When orthorhombic IrMn3Ti3Hf (#47) is calculated with SevenNet-0 (machine-learned potential), the energy of formation is -0.45 eV/atom.
When interstitial Mg in 10H-SiC (P3m1) is calculated with r2SCAN, against HSE06's band edges, the defect's donor level, below the conduction-band bottom is 0.15 eV and the defect's deepest level, from the nearer band edge is 0.31 eV.
We ran HSE06 + SOC on n-type conduction in triclinic ordered Ge0.4375Si0.5625 (#1) and found that its Seebeck coefficient at 300 K (doping 1e+18 per cm³) is -511 μV/K, its Seebeck coefficient at 300 K (doping 1e+19 per cm³) is -315 μV/K, its Seebeck coefficient at 300 K (doping 1e+20 per cm³) is -134 μV/K and its Seebeck coefficient at 300 K (doping 1e+21 per cm³) is -38 μV/K.
We ran r2SCAN+rVV10 on amorphous (TiO2)0.59(PbO)0.41 (remark: a learned potential made the glass) and found that its density is 6.125 g/cm³, its Young's modulus is 59.122 GPa, its mean coordination of the cations is 5.444, its mean bond length is 2.179 Å and its formation energy is -2.678 eV/atom.
We ran r2SCAN with HSE06 band edges on O vacancy in beta-HfMo2O8 (C2/c) (site 8f at 0.13 0.46 0.66) (remark: further charges may be stable) and found that its emission width at 300 K (hole capture at charge +1) is 0.68 eV.
We ran r2SCAN+rVV10 on Ba3P2O8(0001) grown on hexagonal MoTe2(0001) and found that its work of separation is 0.281 J/m², its shortest distance across is 3.54 Å and its interface dipole is -0.509 eV.
When tetragonal ZnCdSi2P4 (#82) (at 600 K) is calculated with r²SCAN, the median free path (heat carriers) is 160 nm, the median speed (heat carriers) is 3.1 km/s and the median lifetime (heat carriers) is 41 ps.
When cubic Mn23Si6 (#225) is calculated with r²SCAN, the density is 6.15 g/cm³, the energy above competing phases is 208 meV/atom, the cohesive energy is 3.55 eV/atom and the states at Fermi level is 0.46 per eV per atom.
When cubic AgPt4Y (#216) is calculated with r²SCAN, the energy of formation is -0.79 eV/atom.
We ran r²SCAN on tetragonal ordered In0.5Al0.5P (#122) (at 600 K) and found that its median free path (heat carriers) is 370 nm, its median speed (heat carriers) is 3.1 km/s and its median lifetime (heat carriers) is 100 ps.
We ran r2SCAN+rVV10 on the (111) surface of cubic ThAs (#225) (As-terminated, with Th beneath) and found that its work function is 6.06 eV.
We ran r²SCAN on tetragonal Cu2ScSi2 (#139) and found that its volume is 14.5 Å³/atom.
When O_{i} in monoclinic PdSe2O5 (#15) (in equilibrium with the phases into which the crystal would decompose) is calculated with r2SCAN+rVV10 with HSE06 band edges, the formation energy with Fermi level at valence band top (charge -2) is 5.79 eV.
We ran r²SCAN on Fe2Ni (P-3m1) and found that its nearest neighbours (Fe–Ni) is 2.51 Å.
When Föppl-structure LiO (+2% biaxial strain in the (11-20) plane, other dimensions held) is calculated with LDA, the mean electronic relative permittivity is 3.153 and the long-wavelength refractive index (mean over directions) is 1.776.
When orthorhombic Ga2RhTi (#63) is calculated with r²SCAN, the interband ε2 (3 eV) is 18 and the interband ε2 (5 eV) is 8.0.